Simulation summary

r²SCAN gives Ag2 O4 W1 [P$\bar{1}$, No. 2] a conventional cell volume of 401.8 Å³ and a number of atoms in the cell of 28.
r²SCAN gives Ag6 Ba1 Zn2 [P4/mmm, No. 123] a conventional cell volume of 186.1 Å³ and a number of formula units Z of 1.
HSE06 gives B2 Ba1 F8 [C2/m, No. 12] a conventional cell volume of 288.0 Å³ and a number of formula units Z of 2.
r2SCAN+rVV10 gives Ge2 S1 Se2 Sn2 Te1 [Cm, No. 8] a conventional cell volume of 419.8 Å³ and a number of formula units Z of 2.
r²SCAN gives C1 K4 O3 S2 [Amm2, No. 38] a conventional cell volume of 413.8 Å³, a number of formula units Z of 2 and a volume per atom of 20.69 Å³.
LDA+U predicts that TiSiS4 [P2] has a conventional cell volume of 525.5 Å³ and a number of atoms in the cell of 18.
GGA-PBE gives Ir2B2O [I4/mmm] a conventional cell volume of 140.4 Å³ and a number of atoms in the cell of 10.
r²SCAN predicts that Ag3 Al4 Cu1 Mg4 [P2/m, No. 10] has a conventional cell volume of 209.1 Å³ and a number of atoms in the cell of 12.
r²SCAN gives Ba2 Ga1 Pr1 S5 [Fmmm, No. 69] a conventional cell volume (Z = 8) of 1833 Å³.
GGA-PBE predicts that Cd1 O6 Zn5 [Cm, No. 8] has a conventional cell volume (24 atoms) of 312.2 Å³.
r2SCAN+rVV10 predicts that Ba1 Mn1 Se3 Sr1 [Pnma, No. 62] has a conventional cell volume (Z = 4) of 681.1 Å³ and a volume per atom of 28.38 Å³.
HSE06 gives Sc2PSb [P63/mmc] a conventional cell volume (8 atoms) of 174.8 Å³.